Calculated properties

| formula | space group | method | result |
|---|---|---|---|
| Co2InBr8 | C2/m | r2SCAN+U+rVV10 | conventional cell volume (22 atoms) 649.0 Å³ |
| Li2Br3 | #167 | PBE | conventional cell volume (hexagonal axes, Z = 6) 726.9 Å³; volume per atom 24.23 Å³ |
| MnCo3 | #221 | r²SCAN | cell volume 46.96 Å³; number of formula units Z 1; volume per atom 11.74 Å³ |
| Ge8Si7C | Cm | LDA | unit cell volume (Z = 2) 621.8 Å³; volume per atom 19.43 Å³ |
| Rb2CdGeS4 | #82 | SCAN+rVV10 | unit-cell volume (Z = 2) 446.6 Å³; volume per atom 27.91 Å³ |
| Ti2B | #12 | optB88-vdW | unit cell volume (Z = 4) 156.2 Å³ |
| HfTi2Pt4Sb4 | #121 | PET-MAD-S 1.6 (machine-learned potential) | unit-cell volume (22 atoms) 490.0 Å³ |
| Sr2NbSnO6 | #123 | r²SCAN | cell volume V (10 atoms) 134.0 Å³ |
| FePO4 | #7 | r2SCAN+U | cell volume 193.9 Å³; number of atoms in the cell 12; volume per atom 16.16 Å³ |
| Mo2Al3 | #139 | r2SCAN+rVV10 | cell volume 151.8 Å³; number of atoms in the cell 10 |
| HgPbF6 | R-3 | PBEsol+D3 | unit cell volume (hexagonal axes, Z = 3) 361.6 Å³; volume per atom 15.07 Å³ |
| K2Ca2SbP | P4mm | r2SCAN+rVV10 | cell volume 207.1 Å³; number of formula units Z 1 |
| Hf2FePdSb2 | #122 | PET-OMat-S (machine-learned potential) | unit-cell volume 479.3 Å³; number of atoms in the cell 24 |
| CuInSe2 | #31 | PBE | conventional cell volume 205.0 Å³; number of formula units Z 2 |
| Zn2SeTe | #160 | optB88-vdW | cell volume V (hexagonal axes) 323.9 Å³; number of atoms in the cell 12; volume per atom 26.99 Å³ |
| Cu2SnTaTe5 | #2 | r2SCAN+rVV10 | cell volume (72 atoms) 2068 Å³; volume per atom 28.72 Å³ |
| Pb2RuNbO6 | #123 | PBE | volume of the unit cell 131.7 Å³; number of formula units Z 1 |
| Ba2AgBi | #225 | r2SCAN+rVV10 | unit cell volume (Z = 4) 581.4 Å³; volume per atom 36.34 Å³ |
| Li2CdSnTe4 | I-42m | r²SCAN | cell volume 527.9 Å³; number of atoms in the cell 16 |
| CaRhCoSnSi | #44 | SevenNet-0 (machine-learned potential) | conventional cell volume (Z = 2) 187.3 Å³; volume per atom 18.73 Å³ |
| Zr2FeCu | #123 | r²SCAN | conventional cell volume (Z = 1) 67.92 Å³ |
| Y3CuAl5 | #189 | PET-MAD-S 1.6 (machine-learned potential) | conventional cell volume (Z = 1) 182.6 Å³ |
| FeRuRh2 | I4/mmm | r²SCAN | cell volume V 107.0 Å³; number of atoms in the cell 8; volume per atom 13.37 Å³ |
| CuAlO2 | Pna21 | r²SCAN | unit cell volume 175.7 Å³; number of atoms in the cell 16 |